First-principles data

compound & space group & system & functional & remark & result \\
\hline
Ir4Ni & R-3m, no. 166 & - & HSE06 & - & DOS within ~0.2 eV of EF 0.729 states/eV per atom \\
Sr3Si5 & Cmcm & - & r2SCAN & - & volume-specific absorption cross-section σ_abs/V of a small sphere in H₂O (400–700 nm) 13 μm²/μm³; volume-specific absorption cross-section σ_abs/V of a small sphere in H₂O (700–1350 nm) 7.0 μm²/μm³ \\
L12 TiCo3 & - & - & r2SCAN & - & D_calc 8.08 g/cc; cohesive energy per atom 4.88 eV/atom; total DOS at the Fermi energy 0.85 per eV per atom \\
IrSbTe & P213, no. 198 & conduction-band electrons & HSE06 + SOC & - & Seebeck coefficient α for a doping density of 1e+18/cm³ at 600 K -572 μV/K; Seebeck coefficient α for a doping density of 1e+19/cm³ at 600 K -376 μV/K; Seebeck coefficient α for a doping density of 1e+20/cm³ at 600 K -194 μV/K; Seebeck coefficient α for a doping density of 1e+21/cm³ at 600 K -96 μV/K \\
BaSr2Cr2O8 & C2, no. 5 & - & r2SCAN+U & - & spin splitting between the valence band edges 2.35 eV; absolute difference between majority- and minority-spin CBM energies 0.87 eV \\
FrAcS2 & R-3m, no. 166 & - & r2SCAN+rVV10 & - & elastic constant C11 70.4 GPa; elastic constant C12 22.8 GPa; elastic constant C13 24.4 GPa; elastic constant C33 62.4 GPa; elastic constant C44 20.1 GPa; elastic constant C14 8.2 GPa \\
ZnAs2 (zinc diarsenide) & P43212, no. 96 & arsenic-site silicon, 8b (0.17 0.69 0.45), allowed μi giving the lowest defect E_form & r2SCAN with HSE06 band edges & - & midgap formation energy 1.04 eV \\
Ca2PdGe2 & C2/m, no. 12 & - & r2SCAN & metallic, and in good metals electrons carry most of the heat & Pugh's ratio B/G 1.76; compressional wave velocity 4.88 km/s; shear sound velocity 2.78 km/s; average elastic wave velocity vm 3.09 km/s; TD 329 K; κ_min 0.74 W/(m·K) \\
Ca2Hf7O16 & R-3, no. 148 & hafnium-site vanadium, at (0, 0, 0), Wyckoff 3a & HSE06 & - & (-2/-3) charge transition level above the VBM 5.48 eV; (-2/-3) charge transition level below the CBM 0.50 eV \\
CoNi6Pd & P4/mmm, no. 123 & - & r2SCAN & - & V/N 11.2 Å³/atom \\
Ir2O2F3 & C2/c & - & r2SCAN & - & EFG tensor eigenvalue Vzz for O -12.7 ×10²¹ V/m²; O-site field-gradient asymmetry parameter 0.17; magnitude of the O quadrupole coupling constant 7.88 MHz; position of the highest-frequency peak in the oxygen NQR spectrum 2.35 MHz \\
Ta2Mo2O11 & R-3m, no. 166 & - & r2SCAN+D4 & - & E_form -2.58 eV/atom \\
Sr3AgZn & P21/m & (101) surface & r2SCAN & - & WF 2.45 eV \\
amorphous Nb0.45Hf0.44Ta0.11O2.28 & - & - & r2SCAN+rVV10 & a learned potential made the glass & harmonic specific heat at 100 K 0.142 kJ/(kg K); harmonic specific heat at 150 K 0.213 kJ/(kg K); harmonic specific heat at 200 K 0.269 kJ/(kg K); harmonic specific heat at 250 K 0.312 kJ/(kg K); harmonic specific heat at 300 K 0.343 kJ/(kg K); harmonic specific heat at 400 K 0.385 kJ/(kg K) \\
zinc blende ZnPo & - & - & HSE06+D3 & - & E_form -0.27 eV/atom \\
V4Mo3Fe & P4/mmm & - & r2SCAN & doubtful & E_form -0.11 eV/atom \\